Within DFT-PBEsol, Lu3AlO6 in Pm is found to have a unit cell volume (10 atoms) of 128.4 Å³ and a volume per atom of 12.84 Å³.